DFT results

1. Sc3Ni6Zn2 [No. 229]: DFT-r2SCAN electrons per atom (filled shells, Sc 3d) 1.9, band centre from the Fermi level (filled shells, Sc 3d) -2.22 eV, electrons per atom (filled shells, Ni 3d) 8.9, band centre from the Fermi level (filled shells, Ni 3d) -2.06 eV, electrons per atom (filled shells, Zn 3d) 9.9, band centre from the Fermi level (filled shells, Zn 3d) -7.41 eV
2. elpasolite K2LiAlF6: DFT-r2SCAN rms displacement along one axis at 298 K (K) 0.106 Å, rms displacement along one axis at 298 K (Li) 0.142 Å, rms displacement along one axis at 298 K (Al) 0.082 Å, rms displacement along one axis at 298 K (F) 0.105 Å
3. Zr3Co2Si7 [No. 10]: DFT-r2SCAN field gradient Vzz (Co) -1.65 ×10²¹ V/m², field gradient's asymmetry (Co) 0.35, quadrupole coupling size (Co) 16.7 MHz, highest NQR line (Co) 3.54 MHz
4. NaAcI4 [No. 12]: r2SCAN+rVV10 computed band gap 2.9 eV